{"compound": "AlCuNiHf", "space_group": "P-3m1, trigonal", "method": "DFT-r2SCAN", "colour CIELAB (L*)": 74, "colour CIELAB (a*)": -2, "colour CIELAB (b*)": 0.00, "colour CIELAB (C*)": 2}
{"compound": "AlGa7P8", "space_group": "F-43m, cubic", "system": "vacant gallium site (Va_Ga), Wyckoff site 4a, x = 0, y = 0, z = 0", "method": "r2SCAN with HSE06 band edges", "remark": "further charges may be stable", "unpaired electrons (charge -1)": 2, "unpaired electrons (charge -2)": 1, "unpaired electrons (charge -3)": 0.00}